Computed values

DFT (r2SCAN) run on NbV₃Cr₄Al₄ [P4mm] finished: cell volume (Z = 1) = 171.8 Å³
DFT (r2SCAN) run on Zr₂Nb₂CO₃ [Cmmm] finished: conventional cell volume = 188.0 Å³, number of formula units Z = 2, volume per atom = 11.75 Å³
DFT-PBEsol run on InYTe₂ [Cccm] finished: unit cell volume (16 atoms) = 463.8 Å³
r²SCAN+rVV10 run on Tl₂Si₄O₉ [P6₃/m] finished: conventional cell volume (30 atoms) = 370.2 Å³